| Compound | Space group | Functional | Result |
|---|---|---|---|
| ordered Hg₀.₂₅Cd₀.₇₅S₀.₇₅Te₀.₂₅ | R3m | SevenNet-l3i5 (machine-learned potential) | unit cell volume (hexagonal axes, 24 atoms) 687.4 Å³; volume per atom 28.64 Å³ |
| Zn2CuGaSe4 | Amm2 | r2SCAN meta-GGA | unit cell volume (16 atoms) 359.2 Å³ |
| monoclinic LiCsSO₄ | - | r²SCAN0 | unit cell volume (28 atoms) 448.0 Å³ |
| Pb2MnO4 | P-421c | GGA-PBE | unit cell volume (56 atoms) 886.5 Å³ |
| Zr₂HfCN₂ | Imm2 | PET-OMAD-S (machine-learned potential) | unit cell volume (12 atoms) 143.4 Å³ |
| CoLi₆Br₆Cl₂ | R3̄m | r²SCAN+U | unit cell volume (hexagonal axes, 45 atoms) 931.5 Å³; volume per atom 20.70 Å³ |
| Al₂In₃As₄Sb | Imm2 | PET-OMat-S (machine-learned potential) | unit cell volume 566.2 Å³; number of formula units Z 2; volume per atom 28.31 Å³ |
| WGaLaO₆ | P2₁/c | r2SCAN meta-GGA | unit cell volume (36 atoms) 460.1 Å³; volume per atom 12.78 Å³ |